First-principles data

With r²SCAN, we obtain for BiAg3Mg4 in P4/mmm, tetragonal a conventional cell volume (8 atoms) of 161.5 Å³.
With PET-OMat-S (machine-learned potential), we obtain for HgPb3Se4 in R-3m, rhombohedral a conventional cell volume (hexagonal axes) of 685.6 Å³, a number of formula units Z of 3 and a volume per atom of 28.57 Å³.
With HSE06, we obtain for MgBi2S4 in C2/m, monoclinic a conventional cell volume (Z = 2) of 372.1 Å³.
With GGA-PBEsol, we obtain for Cs2SeCl4Br2 in I4/mmm, tetragonal a conventional cell volume of 563.8 Å³ and a number of formula units Z of 2.
Calculations on AgNi3 in Fm-3m, cubic with PET-OMat-S (machine-learned potential) yield a conventional cell volume (Z = 4) of 200.2 Å³.
Calculations on Cd2Ca4AsPSb2 in Cm, monoclinic with r²SCAN yield a conventional cell volume of 551.6 Å³ and a number of formula units Z of 2.
With SevenNet-l3i5 (machine-learned potential), we obtain for scheelite zirconium germanate a conventional cell volume of 260.3 Å³, a number of atoms in the cell of 24 and a volume per atom of 10.85 Å³.
Calculations on W4Ti in C2/m, monoclinic with PET-OMat-S (machine-learned potential) yield a conventional cell volume of 161.0 Å³ and a number of atoms in the cell of 10.
Calculations on Ni4MnEr in F-43m, cubic with PET-OMat-S (machine-learned potential) yield a conventional cell volume of 324.3 Å³ and a number of atoms in the cell of 24.
Calculations on Al2Cs2P2S in C2/m, monoclinic with GGA-PBEsol yield a conventional cell volume (Z = 2) of 380.0 Å³.
Calculations on Sb3AsS6 in Pmc21 with vdW-DF-cx yield a conventional cell volume (20 atoms) of 459.6 Å³.
With GGA-PBEsol, we obtain for ScInGaN3 in P3m1 a conventional cell volume (6 atoms) of 66.39 Å³.
With MACE-MPA-0 (machine-learned potential), we obtain for ZrCoCuZn in F-43m a conventional cell volume (Z = 4) of 232.1 Å³.
With GFN1-xTB (tight binding), we obtain for Ge2C in C2221, orthorhombic a conventional cell volume of 359.6 Å³, a number of atoms in the cell of 24 and a volume per atom of 14.98 Å³.
With HSE06, we obtain for Ti7InLa24O48 in P1, triclinic a conventional cell volume of 1302 Å³, a number of formula units Z of 1 and a volume per atom of 16.28 Å³.
Calculations on Ga3K2Te4 in R-3m, rhombohedral with r²SCAN+rVV10 yield a conventional cell volume (hexagonal axes) of 1822 Å³ and a number of atoms in the cell of 54.